DFT results

Formula & Symmetry & Theory & Coefficient of linear expansion at 300 K averaged over the three principal axes [10⁻⁶/K] & Macroscopic Grüneisen parameter at 300 K & Isobaric heat capacity at 300 K [J/(mol K)] & S at 298.15 K [J/(mol K)] \\
\hline
chalcopyrite lithium indium telluride (LiInTe2) & I4̄2d & PET-OMAD-S (machine-learned potential) & 13.03 & 0.860 & 94.64 & 163.16 \\
LaSc3P4 & Pm-3m & PBEsol & 10.88 & 1.573 & 184.24 & 216.32 \\
B1 strontium telluride (SrTe) & - & PET-OMAD-S (machine-learned potential) & 14.05 & 1.233 & 49.70 & 92.12 \\
cubic Al₄Os₃Ru & Im3̄m & PBEsol & 7.384 & 1.946 & 183.44 & 217.12 \\